Calculated properties

Task: estimate the r²SCAN result for Ca3Rh2Pd2As4 [P-3m1].
Answer: ε2 at 0.5 eV excluding the intraband (Drude) term 19, ε2 at 0.75 eV excluding the intraband (Drude) term 33, ε2 at 1 eV excluding the intraband (Drude) term 24, ε2 at 1.25 eV excluding the intraband (Drude) term 10, ε2 at 1.5 eV excluding the intraband (Drude) term 7.5 and ε2 at 2 eV excluding the intraband (Drude) term 10

Q: What does r²SCAN give for Al₃Ru₄W [I4/mmm, no. 139]?
A: The ε2 at 0.5 eV excluding the intraband (Drude) term is 7.0, the ε2 at 0.75 eV excluding the intraband (Drude) term is 7.0, the ε2 at 1 eV excluding the intraband (Drude) term is 11, the ε2 at 1.25 eV excluding the intraband (Drude) term is 13, the ε2 at 1.5 eV excluding the intraband (Drude) term is 15 and the ε2 at 2 eV excluding the intraband (Drude) term is 23.

Task: estimate the r²SCAN result for La₄Pd₃Si [Pmm2, no. 25].
Answer: ε2 at 3 eV excluding the intraband (Drude) term 11 and ε2 at 5 eV excluding the intraband (Drude) term 6.7

Task: estimate the r²SCAN result for Al₄Ba₂Ga₃Ge [P4̄m2, no. 115].
Answer: ε2 at 0.5 eV excluding the intraband (Drude) term 34, ε2 at 0.75 eV excluding the intraband (Drude) term 22, ε2 at 1 eV excluding the intraband (Drude) term 22, ε2 at 1.25 eV excluding the intraband (Drude) term 19, ε2 at 1.5 eV excluding the intraband (Drude) term 22 and ε2 at 2 eV excluding the intraband (Drude) term 28

Q: What does r²SCAN give for C₂Ga₂TaV₃ [P3m1, no. 156]?
A: The ε2 at 3 eV excluding the intraband (Drude) term is 18 and the ε2 at 5 eV excluding the intraband (Drude) term is 14.

Task: estimate the r²SCAN result for CoNiPt₂ [Pmmm, no. 47].
Answer: ε2 at 3 eV excluding the intraband (Drude) term 13 and ε2 at 5 eV excluding the intraband (Drude) term 5.6

Q: What does r²SCAN give for AgCoSe₂ [C2/m, no. 12]?
A: The ε2 at 0.5 eV excluding the intraband (Drude) term is 0.09, the ε2 at 0.75 eV excluding the intraband (Drude) term is 0.31, the ε2 at 1 eV excluding the intraband (Drude) term is 4.4, the ε2 at 1.25 eV excluding the intraband (Drude) term is 9.7, the ε2 at 1.5 eV excluding the intraband (Drude) term is 11 and the ε2 at 2 eV excluding the intraband (Drude) term is 15.

Q: What does r²SCAN give for Ga₂In₄Sr [Cmmm, no. 65]?
A: The ε2 at 3 eV excluding the intraband (Drude) term is 12 and the ε2 at 5 eV excluding the intraband (Drude) term is 2.3.